Measured properties

composition, source, Sommerfeld coefficient [mJ/(mol K²)]
"NbNi2Sn (Fm-3m, Heusler)", measured, 4
"Sm0.91Y0.09S (black, uncertainty 0.001, not well determined)", measured, 3
Cr, measured, 1.56
"Re (P63/mmc, hcp)", measured, 2.4
ZrRu2Zn20 (Fd-3m), measured, 13.59
"SmV2Al20 (Fd-3m, CeCr2Al20 type, in ordered state below 2.9 K)", measured, 720
"YbPdCu4 (F-43m, AuBe5 type)", measured, 199.8
"YbCuAl (P-62m, Fe2P type)", measured, 255
"Sc3CoC4 (C2/m, polycrystal, normal state, from C/T vs T^2 plot)", measured, 5.704
TiH1.97, measured, 4.51
Ti, measured, 3.55
In, measured, 1.8
"Hg (solid, normal state, in magnetic field)", measured, 1.82
"CeCu2Si2 (approximate, heavy fermion)", measured, 1000
"TiGa3 (I4/mmm, tetragonal)", measured, 3.6
NpPd5Al2 (I4/mmm), measured, 200
"BaPt2Sb2 (polycrystal, monoclinic variant of CaBe2Ge2 type)", measured, 8.6
CeAl2Ga2, measured, 80
PbMo6Se8 (Chevrel), measured, 28.1
"Ce1.5Nd1.5Al (polycrystal, hexagonal, zero field, fit up to 20 K with magnon term)", measured, 190.8
"Nb0.2Mo0.8 (Im-3m, bcc)", measured, 1.49
"PuGa3 (R-3m, rhombohedral, in ferromagnetic state)", measured, 100
"SN (polysulfur nitride (SN)x, normal state)", measured, 0.25
CeRh (extrapolated from above 6.5 K), measured, 12.7
"CaRuO3 (ceramic, orthorhombic distorted perovskite)", measured, 84
Zn, measured, 0.627
Mo (β), measured, 1.83
PuRhIn5, measured, 350
LaB6, measured, 2.597
Ni (below 5 K), measured, 7.3
"Cu3Au (Pm-3m, ordered L1_2)", measured, 2.6
"Mo (Im-3m, bcc)", measured, 1.83